Q: What does r2SCAN give for monoclinic Ca$_{2}$RhTaO$_{6}$ (P2$_{1}$/c, #14)?
A: The hole effective mass at 9° from the normal to the ab plane is 3.6 m₀, the hole effective mass along [010] is 4.2 m₀ and the hole effective mass m$_{h}$* at 9° from [100] is 4.8 m₀.

Task: estimate the r2SCAN result for hexagonal TlCaP$_{3}$O$_{9}$ (P$\bar{6}$c2, #188).
Answer: basal-plane hole effective mass 2.0 m₀ and hole effective mass along the c axis 1.2 m₀

Task: estimate the r2SCAN result for orthorhombic ScSbO$_{4}$ (Cmmm, #65).
Answer: hole effective mass along [100] 1.6 m₀, hole effective mass along [010] 1.8 m₀ and hole effective mass along the c axis 2.1 m₀

Task: estimate the r2SCAN+U result for Ba2CoSbO6 (I4/mmm).
Answer: basal-plane hole effective mass 1.5 m₀ and hole effective mass along the c axis 25 m₀

Q: What does r2SCAN+rVV10 give for triclinic C$_{14}$H$_{18}$N$_{2}$O$_{3}$S (P$\bar{1}$, #2)?
A: The hole eff. mass (3° from [111]) is 10 m₀.

Q: What does r2SCAN give for wurtzite-kesterite Cu$_{2}$ZnSiS$_{4}$?
A: The hole effective mass along [010] is 1.1 m₀, the hole effective mass m$_{h}$* at 9° from [100] is 1.8 m₀ and the hole effective mass at 9° from the normal to the ab plane is 2.1 m₀.

Q: What does r2SCAN+rVV10 give for monoclinic NaSnICl$_{2}$ (P2$_{1}$/m, #11)?
A: The hole effective mass along [010] is 2.4 m₀, the hole eff. mass (12° from [10$\bar{1}$]) is 3.6 m₀ and the hole eff. mass (19° from [101]) is 11 m₀.

Task: estimate the r2SCAN result for monoclinic LiY$_{2}$NbO$_{6}$ (P2$_{1}$/c, #14).
Answer: hole effective mass at 7° from the normal to the ab plane 2.9 m₀, hole effective mass along [010] 3.9 m₀ and hole effective mass m$_{h}$* at 7° from [100] 9.3 m₀

Q: What does r2SCAN give for triclinic Pt(PO$_{4}$)(OH) (P$\bar{1}$, #2)?
A: The hole eff. mass (28° from [110]) is 1.3 m₀, the hole eff. mass (11° from [1$\bar{1}$0]) is 3.7 m₀ and the hole effective mass m$_{h}$* at 12° from [001] is 10 m₀.